Calculated properties

1. La2Ti2SiO9 (C2/m), (11-2) surface, ending in O over O and 2 O: r²SCAN offset of occupied surface levels above the VB edge 0.35 eV, isotropic part of the surface stress tensor (positive for tension) 1.7 N/m
2. tetragonal As₂CaCrCu (I-4m2): r²SCAN Ca 3d projected DOS at the Fermi level (states/eV per Ca atom) 0.23, Cr 3d projected DOS at the Fermi level (states/eV per Cr atom) 0.79, Cu 3d projected DOS at the Fermi level (states/eV per Cu atom) 0.15, As 4s projected DOS at the Fermi level (states/eV per As atom) 0.030, As 4p projected DOS at the Fermi level (states/eV per As atom) 0.35
3. tetragonal BeBr₄Cu₂ (I-42m): GFN1-xTB (tight binding) theoretical smallest valence-to-conduction band gap at the same k-point 3.272 eV
4. monoclinic Cl₆CuInNa (C2): r2SCAN+rVV10 convex hull distance ΔE_hull 19 meV per atom, atomization energy per atom 3.13 eV per atom, D_calc 3.25 g cm⁻³
5. ScGa7N8 (Cm): r²SCAN frequency of the strongest IR mode 509 cm⁻¹, intensity of the strongest infrared line 4816 km/mol, total infrared absorption intensity 15378 km/mol, maximum polar-mode LO frequency ωLO 740 cm⁻¹
6. orthorhombic AgAu₂Ba₃ (Cmmm): r²SCAN formation energy per atom -0.58 eV per atom
7. tetragonal Ru₄Sn₃Ti (I4/mmm): r²SCAN average interband ε₂ between 800 and 2500 nm 18
8. rhombohedral AgCrSe₂ (R-3m): r²SCAN hole eff. mass (ab plane) 0.40 mₑ, effective mass of holes in the c direction 0.94 mₑ
9. triclinic Ba₆Nb₅S₁₇ (P1): r2SCAN+rVV10 dE_g/dP -27.4 meV/GPa, theoretical band gap volume deformation potential 1.23 eV, theoretical aV (lowest direct gap) 1.40 eV, inverse volume compressibility 44.7 GPa
10. orthorhombic PtSn₄ (Ccce), ε_[100] = +1%, uniaxial: PBEsol D(E) averaged from about 0.2 eV below to about 0.2 eV above EF 0.313 states/eV per atom, strain energy 0.848 meV per atom, uniaxial tensile stress (negative in compression) 1.145 GPa
11. film of Li(100) on PdHg(101), coincidence cell 3: r2SCAN+rVV10 W_sep 1.71 J/m2, minimum distance across the interface d_min 2.46 Å, contact potential difference Φ(Li) − Φ(PdHg) -1.73 eV
12. NbNiSi (Pnma), (013) surface, no spin: r²SCAN specific surface energy 2.59 J/m2
13. monoclinic Ba₆Br₃IPt₂ (C2/m): r2SCAN+rVV10 formation energy per atom -1.55 eV per atom
14. hexagonal Al₉CaRh₂ (P6/mmm): r²SCAN minimum rhodium–aluminum bond distance d_min 2.33 Å, minimum calcium–aluminum bond distance d_min 3.51 Å
15. orthorhombic YFeO3 (Pnma): HSE06 highest zone-centre mode frequency (LO/TO splitting included) 668 cm⁻¹
16. TlIn2Ga2O6(AsO4) (R-3): r2SCAN+rVV10 K0 160 GPa